First-principles data

Crystal; Symmetry; System; Theory; Result
MgZn3Se3Te; P3m1; -0.5% biaxial strain in the (11-20) plane; PET-OMAD-S (machine-learned potential); minimum optical phonon frequency ω_min at the Γ point (imaginary modes negative) 35.91 cm-1
In2Bi2Se5; P-3m1; -4.5% biaxial strain in the (0001) plane; rVV10; minimum optical phonon frequency ω_min at the Γ point (imaginary modes negative) -45.90 cm-1
Al3B3As4Sb2; P3m1; -; DFT-r2SCAN; minimum optical phonon frequency ω_min at the Γ point (imaginary modes negative) 43.82 cm-1
HgAl2SeTe3; P1; -; DFT-HSE06; minimum optical phonon frequency ω_min at the Γ point (imaginary modes negative) 40.10 cm-1
Ta3Tl; P4/mmm; -; DFT-r2SCAN; minimum optical phonon frequency ω_min at the Γ point (imaginary modes negative) 106.6 cm-1
Lu3CuO6; P-1; -; MACE-MPA-0 (machine-learned potential); minimum optical phonon frequency ω_min at the Γ point (imaginary modes negative) 80.83 cm-1
ZnGeN2; R-3m; -; DFT (LDA); minimum optical phonon frequency ω_min at the Γ point (imaginary modes negative) 124.5 cm-1
h-boron nitride; P6_3/mmc; +1.5% shear strain between [11-20] and [1-100]; rVV10; minimum optical phonon frequency ω_min at the Γ point (imaginary modes negative) 49.67 cm-1
Fe6In2SnSb; P-6m2; -; SevenNet-0 (machine-learned potential); minimum optical phonon frequency ω_min at the Γ point (imaginary modes negative) -30.48 cm-1
Sr2ScNbO6; R-3; -; DFT-HSE06; minimum optical phonon frequency ω_min at the Γ point (imaginary modes negative) -25.68 cm-1
Al5AsSb4; R3m; -; DFT-r2SCAN; "minimum optical phonon frequency ω_min at the Γ point (imaginary modes negative) 40.93 cm-1; directionally averaged lattice thermal conductivity κL at 300 K 37.77 W/(m·K); lattice thermal conductivity perpendicular to the c axis at 300 K 42.20 W/(m·K); κl,avg (300 K, no isotope scattering) 38.81 W/(m·K)"
ordered Al0.5Ga0.5Co; Fm-3m; -; DFT-r2SCAN; minimum optical phonon frequency ω_min at the Γ point (imaginary modes negative) 242.2 cm-1
boron(III) bromide; P6_3/m; at 3 GPa; vdW-DF-cx; minimum optical phonon frequency ω_min at the Γ point (imaginary modes negative) 56.21 cm-1
ScZrRuCo; P4mm; +2.4% biaxial strain in the (100) plane, other dimensions held; DFT-r2SCAN; minimum optical phonon frequency ω_min at the Γ point (imaginary modes negative) 112.8 cm-1
CdHg3ZnTe5; R3m; -; DFT-r2SCAN; minimum optical phonon frequency ω_min at the Γ point (imaginary modes negative) 16.79 cm-1
Sr2CdAl7; P-4m2; -; MACE-MPA-0 (machine-learned potential); minimum optical phonon frequency ω_min at the Γ point (imaginary modes negative) 64.74 cm-1
CsLaO2; R-3m; -; DFT-PBEsol; "minimum optical phonon frequency ω_min at the Γ point (imaginary modes negative) 43.46 cm-1; average high-frequency dielectric constant 4.165; directionally averaged lattice thermal conductivity κL at 300 K 3.366 W/(m·K); lattice thermal conductivity perpendicular to the c axis at 300 K 4.110 W/(m·K); c-axis component of the lattice thermal conductivity tensor at 300 K 1.877 W/(m·K); κl,avg (300 K, no isotope scattering) 3.366 W/(m·K)"
TlMgAlI2Br4; C2; -; PET-OMAD-S+D3(BJ) (machine-learned potential); minimum optical phonon frequency ω_min at the Γ point (imaginary modes negative) 28.56 cm-1
Rb2HgGeSe4; I-42m; -1.5% biaxial strain in the (100) plane; DFT-r2SCAN; "minimum optical phonon frequency ω_min at the Γ point (imaginary modes negative) 32.26 cm-1; average high-frequency dielectric constant 5.329; static refractive index n(0) averaged over directions 2.308"
HfSeTe; P3m1; +3% biaxial strain in the (0001) plane; optB88-vdW; minimum optical phonon frequency ω_min at the Γ point (imaginary modes negative) 80.59 cm-1
TaNi5; Cmmm; -0.75% biaxial strain in the (001) plane; PET-OMat-S (machine-learned potential); minimum optical phonon frequency ω_min at the Γ point (imaginary modes negative) 146.2 cm-1
CaNi2P2; I4/mmm; -; DFT-PBEsol; minimum optical phonon frequency ω_min at the Γ point (imaginary modes negative) 140.1 cm-1
Ti2NiAu; P4mm; -1.2% biaxial strain in the (100) plane; MACE-MPA-0 (machine-learned potential); minimum optical phonon frequency ω_min at the Γ point (imaginary modes negative) 114.7 cm-1
CoRh2Pt; I-4m2; on the lattice of RuRh2Pt; DFT-PBEsol; minimum optical phonon frequency ω_min at the Γ point (imaginary modes negative) 133.5 cm-1